Compound & Symmetry & Case & Theory & Remark & Result \\
\hline
CuMg$_{2}$GaSe$_{4}$ & I$\bar{4}$2m & vacant Ga site (VGa), under the most favorable growth conditions for the defect & r2SCAN with HSE06 band edges & - & defect formation energy ΔH$_{D}$,q (q = +1, E$_{F}$ = E$_{V}$) 2.32 eV; defect formation energy ΔH$_{D}$,q (q = -3, E$_{F}$ = E$_{V}$) 6.52 eV \\
GeF$_{2}$ & P2$_{1}$2$_{1}$2$_{1}$ & - & r2SCAN+rVV10 & - & average Bader charge of Ge 1.54 e; average Bader charge of F -0.77 e \\
LaAuTeS & R-3m & electrons & r2SCAN + SOC & The undoped crystal's own electrons and holes change the coefficient by 10 μV/K or more up to 10¹⁹ per cm³ at 300 K, up to 10¹⁹ at 600 K and up to 10¹⁹ at 900 K, and the second set's often at heavier doping and lower temperature too. Those values hang on the gap, and on giving electrons and holes the same relaxation time. r2SCAN can close a real gap & Seebeck coefficient at 600 K and a carrier concentration of 1e+18 cm⁻³ -44 μV/K; Seebeck coefficient at 600 K and a carrier concentration of 1e+19 cm⁻³ -66 μV/K; Seebeck coefficient at 600 K and a carrier concentration of 1e+20 cm⁻³ -45 μV/K \\
BaAgCr2O8 & P-1 & - & r2SCAN shifted to the HSE06 gap & - & calculated onset–gap separation (E$_{onset}$ − E$_{gap}$) 0.02 eV; threshold energy for direct absorption of 10 per micrometer 2.05 eV; ideal solar conversion efficiency of a 0.5 micron thick PV cell without phonon-assisted absorption 20.5 % \\